amorphous Si0.7Al0.18Y0.12Ox | hybrid DFT (HSE06) (remark: a learned potential made the glass) | theoretical band gap including tail states: 6.007 eV